Simulation summary

## Hg₄Zn₂S₃Te₃ (Pm, no. 6)
DFT-PBEsol results
cell volume V: 329.8 Å³
number of formula units Z: 1

## Ge₇S₂Se₂Te₃ (R3̄m, no. 166)
DFT-r2SCAN results
cell volume V (hexagonal axes): 977.5 Å³
number of formula units Z: 3

## ordered Al₀.₅In₀.₅N (R3̄m, no. 166)
LAK results
cell volume V (hexagonal axes, 24 atoms): 254.0 Å³

## RbSrPuBr₆ (P3̄1c, no. 163)
r²SCAN+rVV10 results
cell volume V (18 atoms): 715.1 Å³

## ScNbAs₂Cl₂ (P6̄m2, no. 187)
optB88-vdW results
cell volume V (6 atoms): 127.6 Å³

## La2YFeSn (P4/mmm)
DFT-r2SCAN results
cell volume V (5 atoms): 137.8 Å³

## tetragonal La2CoO4 (I4/mmm)
PET-OMat-S (machine-learned potential) results
cell volume V: 191.4 Å³
number of formula units Z: 2
volume per atom: 13.67 Å³

## Na₃Li₁₂MgV₁₅SiO₄₈ (P1, no. 1)
DFT-r2SCAN results
cell volume V (80 atoms): 960.0 Å³

## Pt₂CuAl₅ (Pm, no. 6)
DFT-PBEsol results
cell volume V: 116.9 Å³
number of formula units Z: 1

## RbPb2Ta3O10 (P4/mmm)
DFT-r2SCAN results
cell volume V (Z = 1): 238.2 Å³
volume per atom: 14.89 Å³

## ordered TaNiGe₀.₅Si₀.₅ (Pmc2₁, no. 26)
DFT-r2SCAN results
cell volume V: 163.3 Å³
number of atoms in the cell: 12
volume per atom: 13.61 Å³

## SiC (P-6m2)
RPBE results
cell volume V (2 atoms): 18.48 Å³

## Cs₂AuAs (Cmcm, no. 63)
DFT-HSE06 results
cell volume V: 603.4 Å³
number of formula units Z: 4
volume per atom: 37.71 Å³

## Ni₅Pt₃ (Cmmm, no. 65)
DFT-r2SCAN results
cell volume V (16 atoms): 200.8 Å³

## C10H5FO3 (P-1)
r²SCAN+rVV10 results
cell volume V: 367.5 Å³
number of atoms in the cell: 38
volume per atom: 9.670 Å³

## KRb3Sr4Bi4 (I4mm)
Hartree-Fock+SOC results
cell volume V: 1278 Å³
number of formula units Z: 2

## magnesium nitride (Mg₃N₂) (R3̄c, no. 167)
CAM-B3LYP results
cell volume V (hexagonal axes): 351.7 Å³
number of formula units Z: 6

## Na₂Ga₂GeS₆ (Fdd2, no. 43)
r²SCAN+rVV10 results
cell volume V: 2039 Å³
number of formula units Z: 8
volume per atom: 23.17 Å³

## Cd8SeS3Te4 (C2)
DFT-r2SCAN results
cell volume V (32 atoms): 974.3 Å³
volume per atom: 30.45 Å³

## HgZn₂Be₇Te₁₀ (P4̄m2, no. 115)
r²SCAN+rVV10 results
cell volume V: 494.4 Å³
number of atoms in the cell: 20

## MgY2Ni4Si3 (P-4m2)
PET-OMat-S (machine-learned potential) results
cell volume V (10 atoms): 155.6 Å³

## Y₂AgO₂ (Fmmm, no. 69)
MACE-MPA-0 (machine-learned potential) results
cell volume V: 373.3 Å³
number of formula units Z: 4

## LaBiIn2O6 (P-3m1)
MACE-MPA-0+D3(BJ) (machine-learned potential) results
cell volume V (Z = 1): 155.9 Å³

## Zr₄Ta₄Rh (I4/mmm, no. 139)
PET-OMat-S (machine-learned potential) results
cell volume V (Z = 2): 349.4 Å³